LaS2Y in R-3m
functional: PBEsol
V/N: 22.3 Å3/atom

tetragonal Br5CsPb2
functional: MS2
V/N: 35.0 Å3/atom